r²SCAN run on RhCoTi2 (space group No. 123) finished: real part of the dielectric function at 633 nm = 10, dielectric loss factor ε″ at 633 nm wavelength = 18
r²SCAN run on Ni12CaP6 (space group No. 166) finished: real part of the dielectric function at 633 nm = 0.10, dielectric loss factor ε″ at 633 nm wavelength = 13
r²SCAN run on Sn3AlMg4Sr2 (space group No. 115) finished: real part of the dielectric function at 633 nm = 11, dielectric loss factor ε″ at 633 nm wavelength = 15
r²SCAN run on Zn8PtRh2 (space group No. 71) finished: real part of the dielectric function at 633 nm = -3.7, dielectric loss factor ε″ at 633 nm wavelength = 17